DFT results

Calculations on the europium carbide EuC$_{10}$ (Im$\bar{3}$) with DFT (r2SCAN) yield a fraction of incident sunlight absorbed by an opaque specimen of 56 %, a luminous transmittance of a 10 nm thick film of 36 % and a mean interband ε″ (800–2500 nm) of 11.

Calculations on LaSbOSe$_{2}$ (P4/nmm) with r²SCAN+rVV10 yield a fraction of incident sunlight absorbed by an opaque specimen of 51 %, a hyperbolic spectral bandwidth Δ(ħω) of 0.16 eV and a mean interband ε″ (800–2500 nm) of 29.

With r²SCAN+rVV10, we obtain for Sc4NIBr4 (C2/m) a fraction of incident sunlight absorbed by an opaque specimen of 68 %, a luminous transmittance of a 10 nm thick film of 59 %, a hyperbolic spectral bandwidth Δ(ħω) of 0.33 eV and a mean interband ε″ (800–2500 nm) of 5.7.

Calculations on the barium vanadium nitride BaVN$_{3}$ (P2$_{1}$/m) with DFT (r2SCAN) yield a fraction of incident sunlight absorbed by an opaque specimen of 64 %, a luminous transmittance of a 10 nm thick film of 45 %, a hyperbolic spectral bandwidth Δ(ħω) of 0.00 eV and a mean interband ε″ (800–2500 nm) of 6.5.

With DFT (r2SCAN), we obtain for BaSrMg2Ge2 (P4mm) a fraction of incident sunlight absorbed by an opaque specimen of 56 %, a luminous transmittance of a 10 nm thick film of 18 %, a hyperbolic spectral bandwidth Δ(ħω) of 0.00 eV and a mean interband ε″ (800–2500 nm) of 4.1.

With DFT (r2SCAN), we obtain for the titanium platinum silicide TiPtSi (Pnma) a fraction of incident sunlight absorbed by an opaque specimen of 45 %, a luminous transmittance of a 10 nm thick film of 22 %, a hyperbolic spectral bandwidth Δ(ħω) of 0.00 eV and a mean interband ε″ (800–2500 nm) of 34.

Calculations on the magnesium platinum oxide MgPt$_{3}$O$_{8}$ (R$\bar{3}$m) with r²SCAN+rVV10 yield a fraction of incident sunlight absorbed by an opaque specimen of 78 %, a luminous transmittance of a 10 nm thick film of 77 %, a hyperbolic spectral bandwidth Δ(ħω) of 0.00 eV and a mean interband ε″ (800–2500 nm) of 5.9.

With DFT (r2SCAN), we obtain for LiTbGe (P-62m) a fraction of incident sunlight absorbed by an opaque specimen of 52 %, a luminous transmittance of a 10 nm thick film of 21 %, a hyperbolic spectral bandwidth Δ(ħω) of 0.00 eV and a mean interband ε″ (800–2500 nm) of 12.

With r²SCAN+rVV10, we obtain for Hg4ZnTe5 (R3m) a fraction of incident sunlight absorbed by an opaque specimen of 65 %, a luminous transmittance of a 10 nm thick film of 36 %, a hyperbolic spectral bandwidth Δ(ħω) of 0.00 eV and a mean interband ε″ (800–2500 nm) of 3.6.

Calculations on HfCrB2 (Amm2) with DFT (r2SCAN) yield a fraction of incident sunlight absorbed by an opaque specimen of 43 %, a luminous transmittance of a 10 nm thick film of 22 %, a hyperbolic spectral bandwidth Δ(ħω) of 0.00 eV and a mean interband ε″ (800–2500 nm) of 48.

With DFT (r2SCAN), we obtain for Cu$_{2}$GeTeSe$_{2}$ (Imm2) a fraction of incident sunlight absorbed by an opaque specimen of 64 %, a luminous transmittance of a 10 nm thick film of 47 %, a hyperbolic spectral bandwidth Δ(ħω) of 0.00 eV and a mean interband ε″ (800–2500 nm) of 8.7.

Calculations on La3SbPN (P21/m) with r²SCAN+rVV10 yield a fraction of incident sunlight absorbed by an opaque specimen of 66 %, a luminous transmittance of a 10 nm thick film of 44 %, a hyperbolic spectral bandwidth Δ(ħω) of 0.00 eV and a mean interband ε″ (800–2500 nm) of 3.5.

With DFT (r2SCAN), we obtain for BaSrCuGeSi$_{2}$ (Fmmm) a fraction of incident sunlight absorbed by an opaque specimen of 58 %, a luminous transmittance of a 10 nm thick film of 30 %, a hyperbolic spectral bandwidth Δ(ħω) of 0.00 eV and a mean interband ε″ (800–2500 nm) of 13.

With DFT (r2SCAN), we obtain for NiTiS2 (Pnma) a fraction of incident sunlight absorbed by an opaque specimen of 52 %, a luminous transmittance of a 10 nm thick film of 31 %, a hyperbolic spectral bandwidth Δ(ħω) of 0.00 eV and a mean interband ε″ (800–2500 nm) of 29.

With r²SCAN+rVV10, we obtain for VHSe (P2$_{1}$/m) a fraction of incident sunlight absorbed by an opaque specimen of 60 %, a luminous transmittance of a 10 nm thick film of 36 %, a hyperbolic spectral bandwidth Δ(ħω) of 0.00 eV and a mean interband ε″ (800–2500 nm) of 16.

Calculations on the strontium silver phosphide SrAg$_{4}$P$_{2}$ (R$\bar{3}$m) with DFT (r2SCAN) yield a fraction of incident sunlight absorbed by an opaque specimen of 59 %, a luminous transmittance of a 10 nm thick film of 25 %, a hyperbolic spectral bandwidth Δ(ħω) of 0.00 eV and a mean interband ε″ (800–2500 nm) of 4.8.